Calculated properties

With r2SCAN+D3(BJ), we obtain for Ca1 Mg1 P2 Se6 (R3) a unit cell volume (hexagonal axes, Z = 3) of 758.0 Å³ and a volume per atom of 25.27 Å³.
Calculations on Al1 Hf2 K1 O6 (Amm2) with DFT-r2SCAN yield a unit cell volume of 275.2 Å³ and a number of formula units Z of 2.
With EAM (force field), we obtain for Heusler TiAlCo2 (Fm-3m) a unit cell volume (16 atoms) of 221.0 Å³ and a volume per atom of 13.81 Å³.
Calculations on Ag6MgF12 (R-3) with DFT-r2SCAN yield a unit cell volume (hexagonal axes, 57 atoms) of 802.6 Å³.
Calculations on Cd4 Dy1 (Imma) with DFT-r2SCAN yield a unit cell volume of 460.6 Å³, a number of formula units Z of 4 and a volume per atom of 23.03 Å³.
With PBEsol+D3, we obtain for Bi1 In1 S3 (R3c) a unit cell volume (hexagonal axes) of 714.4 Å³ and a number of atoms in the cell of 30.
Calculations on B6 Nd1 (Pm-3m) with HSEsol yield a unit cell volume of 69.02 Å³, a number of formula units Z of 1 and a volume per atom of 9.860 Å³.
Calculations on Ga1 O1 (Pnnm) with DFT-r2SCAN yield a unit cell volume of 118.3 Å³ and a number of formula units Z of 4.